Simulation summary

1. Ba<sub>8</sub>Ni<sub>6</sub>N<sub>7</sub> [No. 15]: r2SCAN meta-GGA energy of cohesion 4.29 eV atom⁻¹, theoretical density 5.67 g/cc
2. Ce2NpPuP4 [P2/m]: r2SCAN meta-GGA energy of cohesion 5.27 eV atom⁻¹, theoretical density 7.40 g/cc
3. NpI<sub>5</sub> [No. 2]: r2SCAN+rVV10 energy of cohesion 2.83 eV atom⁻¹, theoretical density 5.41 g/cc, ΔH<sub>f</sub> (incl. SOC) -0.803 eV atom⁻¹
4. LiPu<sub>2</sub>Nb<sub>3</sub>N<sub>6</sub> [No. 12]: r2SCAN meta-GGA energy of cohesion 6.04 eV atom⁻¹, theoretical density 9.92 g/cc, ΔH<sub>f</sub> (incl. SOC) -1.372 eV atom⁻¹
5. Li<sub>2</sub>Cu<sub>2</sub>PuS<sub>4</sub> [No. 12]: r2SCAN meta-GGA energy of cohesion 4.08 eV atom⁻¹, theoretical density 5.10 g/cc, ΔH<sub>f</sub> (incl. SOC) -1.198 eV atom⁻¹
6. CsKEu<sub>2</sub>I<sub>6</sub> [No. 38]: r2SCAN+rVV10 energy of cohesion 3.30 eV atom⁻¹, theoretical density 4.34 g/cc, ΔH<sub>f</sub> (incl. SOC) -1.761 eV atom⁻¹
7. Sr<sub>2</sub>CaAg [No. 99]: r2SCAN meta-GGA energy of cohesion 2.25 eV atom⁻¹, theoretical density 3.43 g/cc
8. Ba<sub>2</sub>Cu<sub>2</sub>Si [No. 166]: r2SCAN+rVV10 energy of cohesion 3.72 eV atom⁻¹, theoretical density 5.03 g/cc
9. AlGeP [No. 156]: AFQMC energy of cohesion 4.163 eV atom⁻¹
10. BaAmF5 [C2/c]: r2SCAN meta-GGA energy of cohesion 5.35 eV atom⁻¹, theoretical density 7.02 g/cc, ΔH<sub>f</sub> (incl. SOC) -4.120 eV atom⁻¹
11. Ba<sub>2</sub>AlNpTe<sub>5</sub> [No. 36]: r2SCAN+rVV10 energy of cohesion 4.34 eV atom⁻¹, theoretical density 6.00 g/cc, ΔH<sub>f</sub> (incl. SOC) -1.466 eV atom⁻¹
12. BaSr<sub>2</sub> [No. 139]: r2SCAN meta-GGA energy of cohesion 1.86 eV atom⁻¹, theoretical density 2.88 g/cc